Simulation summary

* TlBSe₃ (Cc): r²SCAN refractive indices for light polarised (at θ = 75° from z and φ = 0° from x) 2.547, refractive indices for light polarised (along b) 2.612, refractive indices for light polarised (at θ = 15° from z and φ = 180° from x) 2.878
* P3121 GeO2(10-10) on Pbca HfO2(011): r2SCAN+rVV10 work of separation 2.66 J/m², shortest distance across 1.75 Å, interface dipole 2.84 eV
* Pb₂HoAl₃O₈ (Pn3̄m): r²SCAN bulk over shear modulus 2.08, longitudinal sound speed 5.37 km/s, transverse sound speed 2.91 km/s, mean sound speed 3.24 km/s, Debye temperature 392 K, minimum lattice thermal conductivity 1.0 W/(m K)
* Ca₂Au₃GaAl₄ (P4̄m2): r²SCAN shear modulus 25.3 GPa, Young's modulus 69.0 GPa, Poisson ratio 0.36, density 7.05 g/cm³, hydrostatic bulk modulus 83.7 GPa, universal anisotropy index 0.30